Simulation summary

[r2SCAN, against HSE06's band edges] monoclinic LaTaO4 [P21/c, No. 14], Ti incorporated on the Ta sublattice (Ti_Ta): depth of the donor charge transition level from the CBM = 3.81 eV, E_A − E_V = 1.22 eV, energy separation between the deepest defect level and the nearest band edge = 1.22 eV